Computed values

According to optB88-vdW, Mg3Y3AgCuZn (P-6) (remark: doubtful: it includes the strain energy of another functional's geometry) has an E_f of -0.3 eV/atom.

At the HSE06 level, TiTa2NiSi4 (Pm) shows an E_f of -0.5 eV/atom.